Simulation summary

r2SCAN with spin–orbit coupling gives holes in andalusite (Al2SiO5) a highest power factor over relaxation time (300 K) of 9.9 ×10¹⁰ W/(m K² s), a highest power factor over relaxation time (600 K) of 17 ×10¹⁰ W/(m K² s) and a highest power factor over relaxation time (900 K) of 18 ×10¹⁰ W/(m K² s).
HSE06 with spin–orbit coupling gives electrons in wurtzite-stannite Cu2ZnGeS4 (Pmn21) a highest power factor over relaxation time (300 K) of 7.3 ×10¹⁰ W/(m K² s), a highest power factor over relaxation time (600 K) of 21 ×10¹⁰ W/(m K² s) and a highest power factor over relaxation time (900 K) of 34 ×10¹⁰ W/(m K² s).
r2SCAN with spin–orbit coupling predicts that holes in Mo2Zn3O9 (P21/m) has a highest power factor over relaxation time (300 K) of 7.1 ×10¹⁰ W/(m K² s), a highest power factor over relaxation time (600 K) of 12 ×10¹⁰ W/(m K² s) and a highest power factor over relaxation time (900 K) of 15 ×10¹⁰ W/(m K² s).
HSE06 with spin–orbit coupling predicts that electrons in YO(OH) (P21/m) has a highest power factor over relaxation time (with a coefficient of at least 100 microvolt per K, 300 K) of 2.9 ×10¹⁰ W/(m K² s) and a highest power factor over relaxation time (with a coefficient of at least 100 microvolt per K, 600 K) of 7.9 ×10¹⁰ W/(m K² s).
HSE06 with spin–orbit coupling predicts that electrons in ScRh3C (Pm-3m) has a highest power factor over relaxation time (300 K) of 8.2 ×10¹⁰ W/(m K² s), a highest power factor over relaxation time (600 K) of 22 ×10¹⁰ W/(m K² s) and a highest power factor over relaxation time (900 K) of 38 ×10¹⁰ W/(m K² s).
r2SCAN with spin–orbit coupling gives electrons in ordered AgInTe1.5Se0.5 (C2) (remark: The undoped crystal's own electrons and holes change the coefficient by 10 μV/K or more up to 10¹⁸ per cm³ at 900 K, and the second set's often at heavier doping and lower temperature too. Those values hang on the gap, and on giving electrons and holes the same relaxation time. r2SCAN usually makes a gap too narrow. HSE06 gives these bands a gap of 0.79 eV) a highest power factor over relaxation time (300 K) of 0.90 ×10¹⁰ W/(m K² s), a highest power factor over relaxation time (600 K) of 2.5 ×10¹⁰ W/(m K² s) and a highest power factor over relaxation time (900 K) of 5.3 ×10¹⁰ W/(m K² s).
r2SCAN with spin–orbit coupling predicts that electrons in HfMgF6 (Fm-3m) (remark: The electrons are so heavy that they may hop rather than move in bands, which the calculation assumes) has a highest power factor over relaxation time (300 K) of 12 ×10¹⁰ W/(m K² s), a highest power factor over relaxation time (600 K) of 12 ×10¹⁰ W/(m K² s) and a highest power factor over relaxation time (900 K) of 11 ×10¹⁰ W/(m K² s).
HSE06 with spin–orbit coupling predicts that holes in InNaSe2 (R-3m) has a highest power factor over relaxation time (300 K) of 35 ×10¹⁰ W/(m K² s), a highest power factor over relaxation time (600 K) of 69 ×10¹⁰ W/(m K² s) and a highest power factor over relaxation time (900 K) of 99 ×10¹⁰ W/(m K² s).
HSE06 with spin–orbit coupling gives electrons in SnZnAsP (R3m) a highest power factor over relaxation time (300 K) of 9.6 ×10¹⁰ W/(m K² s), a highest power factor over relaxation time (600 K) of 29 ×10¹⁰ W/(m K² s) and a highest power factor over relaxation time (900 K) of 52 ×10¹⁰ W/(m K² s).
r2SCAN with spin–orbit coupling gives holes in SrBa2S3 (P-3m1) a highest power factor over relaxation time (with a coefficient of at least 100 microvolt per K, 300 K) of 18 ×10¹⁰ W/(m K² s).
HSE06 with spin–orbit coupling predicts that electrons in SnMgAsP (Cc) has a highest power factor over relaxation time (with a coefficient of at least 100 microvolt per K, 300 K) of 1.4 ×10¹⁰ W/(m K² s).
r2SCAN with spin–orbit coupling predicts that electrons in Pt2AgSe3 (P-3m1) (remark: The undoped crystal's own electrons and holes change the coefficient by 10 μV/K or more up to 10¹⁸ per cm³ at 300 K, up to 10¹⁹ at 600 K and up to 10²⁰ at 900 K, and the second set's often at heavier doping and lower temperature too. Those values hang on the gap, and on giving electrons and holes the same relaxation time. r2SCAN usually makes a gap too narrow. HSE06 gives these bands a gap of 0.55 eV) has a highest power factor over relaxation time (with a coefficient of at least 100 microvolt per K, 300 K) of 21 ×10¹⁰ W/(m K² s).
r2SCAN with spin–orbit coupling predicts that holes in VScO4 (Cmcm) has a highest power factor over relaxation time (300 K) of 22 ×10¹⁰ W/(m K² s), a highest power factor over relaxation time (600 K) of 40 ×10¹⁰ W/(m K² s) and a highest power factor over relaxation time (900 K) of 49 ×10¹⁰ W/(m K² s).
HSE gives holes in TbCs3F6 (Fm-3m) a highest power factor over relaxation time (300 K) of 120 ×10¹⁰ W/(m K² s), a highest power factor over relaxation time (600 K) of 150 ×10¹⁰ W/(m K² s) and a highest power factor over relaxation time (900 K) of 150 ×10¹⁰ W/(m K² s).
r2SCAN with spin–orbit coupling gives electrons in RhNbSi (Pnma) (remark: The undoped crystal's own electrons and holes change the coefficient by 10 μV/K or more up to 10²¹ per cm³ at 300 K, up to 10²¹ at 600 K and up to 10²¹ at 900 K, and the second set's often at heavier doping and lower temperature too. Those values, of which some even have their sign reversed, hang on the overlap, and on giving electrons and holes the same relaxation time. HSE06 gives these bands no gap) a highest power factor over relaxation time (300 K) of 0.093 ×10¹⁰ W/(m K² s), a highest power factor over relaxation time (600 K) of 0.33 ×10¹⁰ W/(m K² s) and a highest power factor over relaxation time (900 K) of 0.78 ×10¹⁰ W/(m K² s).
r2SCAN with spin–orbit coupling predicts that electrons in CuGaS2O8 (C2/m) has a highest power factor over relaxation time (300 K) of 3.2 ×10¹⁰ W/(m K² s), a highest power factor over relaxation time (600 K) of 8.9 ×10¹⁰ W/(m K² s) and a highest power factor over relaxation time (900 K) of 16 ×10¹⁰ W/(m K² s).
r2SCAN with spin–orbit coupling gives holes in OsGe2 (C2/m) (remark: The undoped crystal's own electrons and holes change the coefficient by 10 μV/K or more up to 10²⁰ per cm³ at 300 K, up to 10²⁰ at 600 K and up to 10²¹ at 900 K, and the second set's often at heavier doping and lower temperature too. Those values hang on the overlap, and on giving electrons and holes the same relaxation time. HSE06 gives these bands a gap of 0.22 eV) a highest power factor over relaxation time (300 K) of 15 ×10¹⁰ W/(m K² s), a highest power factor over relaxation time (600 K) of 33 ×10¹⁰ W/(m K² s) and a highest power factor over relaxation time (900 K) of 46 ×10¹⁰ W/(m K² s).
r2SCAN with spin–orbit coupling gives electrons in Mg2Ba2Sb3 (C2/m) (remark: The undoped crystal's own electrons and holes change the coefficient by 10 μV/K or more up to 10¹⁹ per cm³ at 600 K and up to 10¹⁹ at 900 K, and the second set's often at heavier doping and lower temperature too. Those values, of which some even have their sign reversed, hang on the gap, and on giving electrons and holes the same relaxation time. r2SCAN usually makes a gap too narrow. HSE06 gives these bands a gap of 0.68 eV) a highest power factor over relaxation time (300 K) of 6.9 ×10¹⁰ W/(m K² s), a highest power factor over relaxation time (600 K) of 11 ×10¹⁰ W/(m K² s) and a highest power factor over relaxation time (900 K) of 13 ×10¹⁰ W/(m K² s).
r2SCAN with spin–orbit coupling predicts that electrons in Sn3Ba5 (I4/mcm) (remark: The undoped crystal's own electrons and holes change the coefficient by 10 μV/K or more up to 10²⁰ per cm³ at 300 K, up to 10²¹ at 600 K and up to 10²¹ at 900 K, and the second set's often at heavier doping and lower temperature too. Those values, of which some even have their sign reversed, hang on the overlap, and on giving electrons and holes the same relaxation time. r2SCAN can close a real gap. HSE06 gives these bands no gap) has a highest power factor over relaxation time (300 K) of 4.0 ×10¹⁰ W/(m K² s) and a highest power factor over relaxation time (600 K) of 5.6 ×10¹⁰ W/(m K² s).
r2SCAN with spin–orbit coupling gives holes in B2 OsTi (Pm-3m) (remark: The undoped crystal's own electrons and holes change the coefficient by 10 μV/K or more up to 10²¹ per cm³ at 300 K, up to 10²¹ at 600 K and up to 10²¹ at 900 K, and the second set's often at heavier doping and lower temperature too. Those values hang on the overlap, and on giving electrons and holes the same relaxation time. HSE06 gives these bands no gap) a highest power factor over relaxation time (300 K) of 0.52 ×10¹⁰ W/(m K² s), a highest power factor over relaxation time (600 K) of 2.2 ×10¹⁰ W/(m K² s) and a highest power factor over relaxation time (900 K) of 4.7 ×10¹⁰ W/(m K² s).
r2SCAN with spin–orbit coupling predicts that holes in Bi4V2O11 (Cm) has a highest power factor over relaxation time (300 K) of 9.3 ×10¹⁰ W/(m K² s), a highest power factor over relaxation time (600 K) of 14 ×10¹⁰ W/(m K² s) and a highest power factor over relaxation time (900 K) of 16 ×10¹⁰ W/(m K² s).
r2SCAN with spin–orbit coupling predicts that electrons in Zn2Sn2As3P (C2) (remark: The undoped crystal's own electrons and holes change the coefficient by 10 μV/K or more up to 10¹⁸ per cm³ at 900 K, and the second set's often at heavier doping and lower temperature too. Those values hang on the gap, and on giving electrons and holes the same relaxation time. r2SCAN usually makes a gap too narrow. HSE06 gives these bands a gap of 0.95 eV) has a highest power factor over relaxation time (300 K) of 8.7 ×10¹⁰ W/(m K² s), a highest power factor over relaxation time (600 K) of 30 ×10¹⁰ W/(m K² s) and a highest power factor over relaxation time (900 K) of 58 ×10¹⁰ W/(m K² s).
r2SCAN with spin–orbit coupling gives holes in PrCuO2 (R-3m) a highest power factor over relaxation time (300 K) of 32 ×10¹⁰ W/(m K² s), a highest power factor over relaxation time (600 K) of 56 ×10¹⁰ W/(m K² s) and a highest power factor over relaxation time (900 K) of 62 ×10¹⁰ W/(m K² s).
HSE06 with spin–orbit coupling predicts that electrons in ordered ZnSnSb0.5As1.5 (C2) has a highest power factor over relaxation time (300 K) of 3.9 ×10¹⁰ W/(m K² s), a highest power factor over relaxation time (600 K) of 15 ×10¹⁰ W/(m K² s) and a highest power factor over relaxation time (900 K) of 34 ×10¹⁰ W/(m K² s).
HSE06 with spin–orbit coupling predicts that electrons in BaSrMgAsP (Cmc21) has a highest power factor over relaxation time (with a coefficient of at least 100 microvolt per K, 300 K) of 3.5 ×10¹⁰ W/(m K² s), a highest power factor over relaxation time (with a coefficient of at least 100 microvolt per K, 600 K) of 9.6 ×10¹⁰ W/(m K² s) and a highest power factor over relaxation time (with a coefficient of at least 100 microvolt per K, 900 K) of 26 ×10¹⁰ W/(m K² s).
r2SCAN with spin–orbit coupling predicts that electrons in ordered InAs0.5P0.5 (I-42d) (remark: The undoped crystal's own electrons and holes change the coefficient by 10 μV/K or more up to 10¹⁸ per cm³ at 900 K, and the second set's often at heavier doping and lower temperature too. Those values hang on the gap, and on giving electrons and holes the same relaxation time. r2SCAN usually makes a gap too narrow. HSE06 gives these bands a gap of 0.88 eV) has a highest power factor over relaxation time (300 K) of 0.79 ×10¹⁰ W/(m K² s), a highest power factor over relaxation time (600 K) of 2.2 ×10¹⁰ W/(m K² s) and a highest power factor over relaxation time (900 K) of 4.5 ×10¹⁰ W/(m K² s).
r2SCAN with spin–orbit coupling gives electrons in SrCaZr2O6 (Cmmm) a highest power factor over relaxation time (300 K) of 8.1 ×10¹⁰ W/(m K² s), a highest power factor over relaxation time (600 K) of 24 ×10¹⁰ W/(m K² s) and a highest power factor over relaxation time (900 K) of 44 ×10¹⁰ W/(m K² s).
HSE06 with spin–orbit coupling gives electrons in stibiocolumbite (NbSbO4) a highest power factor over relaxation time (300 K) of 14 ×10¹⁰ W/(m K² s), a highest power factor over relaxation time (600 K) of 20 ×10¹⁰ W/(m K² s) and a highest power factor over relaxation time (900 K) of 22 ×10¹⁰ W/(m K² s).
HSE06 with spin–orbit coupling predicts that holes in AgCuIn2Te2Se2 (C2) has a highest power factor over relaxation time (with a coefficient of at least 100 microvolt per K, 300 K) of 4.6 ×10¹⁰ W/(m K² s) and a highest power factor over relaxation time (with a coefficient of at least 100 microvolt per K, 600 K) of 18 ×10¹⁰ W/(m K² s).
r2SCAN with spin–orbit coupling predicts that electrons in Sr2HfZrO6 (Fm-3m) has a highest power factor over relaxation time (with a coefficient of at least 100 microvolt per K, 300 K) of 8.9 ×10¹⁰ W/(m K² s) and a highest power factor over relaxation time (with a coefficient of at least 100 microvolt per K, 600 K) of 34 ×10¹⁰ W/(m K² s).
r2SCAN with spin–orbit coupling predicts that electrons in AuCdCsS2 (Cmme) has a highest power factor over relaxation time (300 K) of 7.7 ×10¹⁰ W/(m K² s), a highest power factor over relaxation time (600 K) of 22 ×10¹⁰ W/(m K² s) and a highest power factor over relaxation time (900 K) of 36 ×10¹⁰ W/(m K² s).
r2SCAN with spin–orbit coupling predicts that electrons in Ti2PbO6 (C2/m) has a highest power factor over relaxation time (with a coefficient of at least 100 microvolt per K, 300 K) of 4.2 ×10¹⁰ W/(m K² s).